Crystal, Space group, Functional, Result
MnAsO2, P-1, r2SCAN+U, electron occupation of the 2p subshell per oxygen atom 5.0; occupied O 2p band center relative to the Fermi level -5.18 eV
HgCr2(P2O7)2, "P-1, no. 2", r2SCAN+U, electron occupation of the 2p subshell per oxygen atom 5.0; centre of gravity of the occupied O 2p states with respect to the top of the valence band -4.06 eV
Ba4Mg3Zn2, "C2/m, no. 12", r2SCAN, electron occupation of the 5p subshell per barium atom 6.0; occupied Ba 5p band center relative to the Fermi level -14.41 eV; electron occupation of the 3d subshell per zinc atom 10; occupied Zn 3d band center relative to the Fermi level -7.24 eV
AgZnGa2, "C2/c, no. 15", r2SCAN, electron occupation of the 4d subshell per silver atom 9.8; occupied Ag 4d band center relative to the Fermi level -5.41 eV; electron occupation of the 3d subshell per zinc atom 10; occupied Zn 3d band center relative to the Fermi level -7.93 eV; electron occupation of the 4s subshell per gallium atom 1.3; occupied Ga 4s band center relative to the Fermi level -6.21 eV
Y4InAsTe2, "P2/m, no. 10", r2SCAN+rVV10, electron occupation of the 4d subshell per yttrium atom 2.0; electron occupation of the 5s subshell per indium atom 1.2; occupied In 5s band center relative to the Fermi level -5.47 eV; electron occupation of the 5p subshell per indium atom 2.5; occupied In 5p band center relative to the Fermi level -1.15 eV; electron occupation of the 4s subshell per arsenic atom 1.5
Tl2Zn3RhF12, "C2/m, no. 12", r2SCAN, electron occupation of the 6s subshell per thallium atom 1.9; centre of gravity of the occupied Tl 6s states with respect to the top of the valence band -2.64 eV; electron occupation of the 6p subshell per thallium atom 0.4; centre of gravity of the occupied Tl 6p states with respect to the top of the valence band -3.05 eV; electron occupation of the 3d subshell per zinc atom 9.9; centre of gravity of the occupied Zn 3d states with respect to the top of the valence band -3.55 eV
SrAu6Ga, "R-3m, no. 166", r2SCAN, electron occupation of the 5d subshell per gold atom 9.7; occupied Au 5d band center relative to the Fermi level -4.37 eV; electron occupation of the 4s subshell per gallium atom 1.4; occupied Ga 4s band center relative to the Fermi level -7.02 eV; electron occupation of the 4p subshell per gallium atom 2.5; occupied Ga 4p band center relative to the Fermi level -3.86 eV
ordered Ca4Sb2.5As0.5, "I-4, no. 82", r2SCAN+rVV10, electron occupation of the 5s subshell per antimony atom 1.8; occupied Sb 5s band center relative to the Fermi level -8.29 eV; electron occupation of the 5p subshell per antimony atom 4.7; occupied Sb 5p band center relative to the Fermi level -1.34 eV; electron occupation of the 4s subshell per arsenic atom 1.8; occupied As 4s band center relative to the Fermi level -9.49 eV